tetragonal LaCu2GaAl (I-4m2, no. 119)
functional: r2SCAN
shear modulus: 40.3 GPa
Young's modulus: 105 GPa
Poisson ratio: 0.31
density: 6.53 g/cm³
hydrostatic bulk modulus: 90.8 GPa
universal anisotropy index: 1.1

MnSn2TaO8 (Cmm2)
functional: MACE-MPA-0 (machine-learned potential)
volume: 12.2 Å³ per atom

Sr2BN2I (R-3m)
functional: PET-OMat-S (machine-learned potential)
bulk modulus: 42 GPa

triclinic CaP15 (P-1, no. 2)
functional: r²SCAN+rVV10
bulk modulus: 33 GPa

rhombohedral Ag6SeF12 (R-3, no. 148)
functional: r2SCAN
remark: has imaginary modes
most imaginary phonon frequency: -132 cm-1

marcasite-type nickel diselenide
functional: r2SCAN
largest atomic moment: 1.18 μB
magnetisation: 0.00 T
lead of parallel spins over the best other order: -142 meV per magnetic atom

orthorhombic Mg5TiSn2 (C222, no. 21)
functional: HSE06
volume: 21.3 Å³ per atom

tetragonal Sr2PdBON (P4/nmm, no. 129)
functional: r²SCAN+rVV10
density: 5.73 g/cm³
cohesive energy: 5.39 eV/atom
states at Fermi level: 0.04 per eV per atom